[r2SCAN] NbSb3(PO4)6 (space group R3): static dielectric constant = 10.2
[r2SCAN+U and HSE06] CrZrNbO6 (space group P4_2nm): static dielectric constant = 32.0
[PBEsol] NaH2SI (space group Pmma): static dielectric constant = 5.9
[r2SCAN] SrAsPN4 (space group Cc): static dielectric constant = 10.6
[r2SCAN] LaCuSeS (space group P2_1/c): static dielectric constant = 19.7
[PBEsol] LiGeBiTe3 (space group P3m1) (remark: doubtful): static dielectric constant = 100.6
[r2SCAN+U and HSE06] BaAg2NiF6 (space group P2_1/c): static dielectric constant = 12.8
[r2SCAN+D3(BJ)] Hf2N2Se (space group Immm): static dielectric constant = 24.8
[PBEsol] KIrS2 (space group P63/mmc): static dielectric constant = 11.1
[PBEsol] Mg5S4Te (space group I-4m2), -2% biaxial strain in the (001) plane: static dielectric constant = 7.1
[GAM] Rb5AgO2Te (space group P4/mmm) (remark: doubtful): static dielectric constant = 7.8
[r2SCAN] Ca2BiSbO6 (space group R-3): static dielectric constant = 23.1
[PBEsol] CsMg4PAs2 (space group P4/mmm), at 4.5 GPa (remark: doubtful): static dielectric constant = 12.3
[PBEsol] B3P2As (space group Pmm2), at 16 GPa (remark: doubtful): static dielectric constant = 9.8
[r2SCAN+U and HSE06] Mn5CrO8 (space group C2/m): static dielectric constant = 10.7
[r2SCAN] ScAlCTe (space group P4_1): static dielectric constant = 16.7
[r2SCAN and HSE06] Lu6IrO12 (space group R-3): static dielectric constant = 19.4
[LDA] double perovskite La2MgTiO6: static dielectric constant = 30.7 [observed: static permittivity = 29 (ceramic, microwave frequency)]
[PBEsol] BaSiTeO6 (space group P-6c2): static dielectric constant = 9.4
[r2SCAN] SrThBr6 (space group R-3), +2% biaxial (0001) strain at constant perpendicular cell length: static dielectric constant = 7.1
[PBEsol] ordered KLiCdSe1.5S0.5 (space group C2), using the Rb2Li2Cd2Se3S cell parameters: static dielectric constant = 16.1
[r2SCAN and HSE06] RuTa2O7F (space group Cmmm): static dielectric constant = 113.0
[r2SCAN+U and HSE06] KNiCl3 (space group P6_3cm): static dielectric constant = 8.6
[r2SCAN+U and HSE06] CaVSi4O11 (space group Pna2_1): static dielectric constant = 4.6